First-principles data

1. PbFCl-type LaSF, free holes: HSE06+SOC highest power factor over relaxation time (with a coefficient of at least 100 microvolt per K, 300 K) 11 ×10¹⁰ W/(m K² s)
2. γ-PbGe4O9, CB electrons: HSE06+SOC highest power factor over relaxation time (300 K) 9.5 ×10¹⁰ W/(m K² s), highest power factor over relaxation time (600 K) 19 ×10¹⁰ W/(m K² s), highest power factor over relaxation time (900 K) 22 ×10¹⁰ W/(m K² s)
3. B4C (Cm), CB electrons: HSE06+SOC highest power factor over relaxation time (300 K) 21 ×10¹⁰ W/(m K² s), highest power factor over relaxation time (600 K) 60 ×10¹⁰ W/(m K² s), highest power factor over relaxation time (900 K) 99 ×10¹⁰ W/(m K² s)
4. Ag2HgSnTe2S2 (C2), CB electrons: HSE06+SOC highest power factor over relaxation time (with a coefficient of at least 100 microvolt per K, 300 K) 1.2 ×10¹⁰ W/(m K² s), highest power factor over relaxation time (with a coefficient of at least 100 microvolt per K, 600 K) 3.3 ×10¹⁰ W/(m K² s), highest power factor over relaxation time (with a coefficient of at least 100 microvolt per K, 900 K) 15 ×10¹⁰ W/(m K² s)
5. C14H24Ag2F4O4S4 (P-1), CB electrons: r2SCAN+SOC (remark: The electrons are so heavy that they may hop rather than move in bands, which the calculation assumes) highest power factor over relaxation time (300 K) 3.5 ×10¹⁰ W/(m K² s), highest power factor over relaxation time (600 K) 2.6 ×10¹⁰ W/(m K² s), highest power factor over relaxation time (900 K) 2.1 ×10¹⁰ W/(m K² s)
6. lanthanum vanadium oxide LaV3O9 (C222_1), free holes: r2SCAN+SOC highest power factor over relaxation time (300 K) 14 ×10¹⁰ W/(m K² s), highest power factor over relaxation time (600 K) 18 ×10¹⁰ W/(m K² s), highest power factor over relaxation time (900 K) 17 ×10¹⁰ W/(m K² s)
7. Ag2MgGeTe4 (I-42m), holes: HSE06+SOC highest power factor over relaxation time (with a coefficient of at least 100 microvolt per K, 300 K) 4.9 ×10¹⁰ W/(m K² s), highest power factor over relaxation time (with a coefficient of at least 100 microvolt per K, 600 K) 18 ×10¹⁰ W/(m K² s)
8. Y3AlO6 (Cmc21), electrons: HSE06+SOC highest power factor over relaxation time (300 K) 6.6 ×10¹⁰ W/(m K² s), highest power factor over relaxation time (600 K) 16 ×10¹⁰ W/(m K² s), highest power factor over relaxation time (900 K) 21 ×10¹⁰ W/(m K² s)
9. calcium tin telluride CaSn4Te5 (Immm), CB electrons: r2SCAN+SOC (remark: The undoped crystal's own electrons and holes change the coefficient by 10 μV/K or more up to 10¹⁸ per cm³ at 600 K and up to 10¹⁹ at 900 K, and the second set's often at heavier doping and lower temperature too. Those values, of which some even have their sign reversed, hang on the gap, and on giving electrons and holes the same relaxation time. r2SCAN usually makes a gap too narrow. HSE06 gives these bands a gap of 0.40 eV) highest power factor over relaxation time (with a coefficient of at least 100 microvolt per K, 300 K) 12 ×10¹⁰ W/(m K² s), highest power factor over relaxation time (with a coefficient of at least 100 microvolt per K, 600 K) 47 ×10¹⁰ W/(m K² s)
10. CuSbS3 (R-3), electrons: HSE06+SOC highest power factor over relaxation time (with a coefficient of at least 100 microvolt per K, 300 K) 4.8 ×10¹⁰ W/(m K² s)
11. silver sulfide Ag2S (Cmcm), CB electrons: HSE06+SOC highest power factor over relaxation time (300 K) 9.6 ×10¹⁰ W/(m K² s), highest power factor over relaxation time (600 K) 35 ×10¹⁰ W/(m K² s), highest power factor over relaxation time (900 K) 68 ×10¹⁰ W/(m K² s)
12. CrB-type NbB (Cmcm), electrons: HSE06+SOC highest power factor over relaxation time (300 K) 5.6 ×10¹⁰ W/(m K² s), highest power factor over relaxation time (600 K) 21 ×10¹⁰ W/(m K² s), highest power factor over relaxation time (900 K) 40 ×10¹⁰ W/(m K² s)